Computed values

Compound & Space group & Case & Theory & Remark & Change of net moment [μB] \\
\hline
NiAs-type MoN & P63/mmc & neutral N vacancy, N-rich & DFT (r2SCAN) & Another defect let the crystal relax to a form that is 27 meV per atom lower, so the crystal is unstable at 0 K, and these numbers are for the undistorted form & 0.0 \\
BeCdSn2P4 & I-4 & neutral Sn vacancy, site 2d at 0 0.5 0.75, Sn-rich & DFT (r2SCAN) & ends as P on Sn's site beside a vacancy of P & 0.0 \\
orthorhombic CaGe$_{2}$O$_{5}$ & - & neutral point defect Vac$_{\mathrm{Ca}}$, at the Ca-rich extreme & DFT (r2SCAN) & - & 0.0 \\
CaLaFeVO$_{6}$ & No. 7 & neutral point defect Va$_{\mathrm{Ca}}$, at the Ca-rich extreme & r2SCAN+U & - & 0.0 \\
Mg5TeSe4 & I-4m2 & neutral Mg vacancy, site 4e at 0 0 0.19, Mg-rich & r2SCAN+rVV10 & - & 0.0 \\
MgCdTe$_{2}$ & No. 122 & neutral point defect Vac$_{\mathrm{Mg}}$, at the Mg-rich extreme & r2SCAN+rVV10 & - & 0.0 \\
HgCd$_{3}$Te$_{4}$ & No. 215 & neutral point defect Vac$_{\mathrm{Te}}$, at the Te-rich extreme & r2SCAN+rVV10 & ends as Hg on Te's site beside a vacancy of Hg & 0.0 \\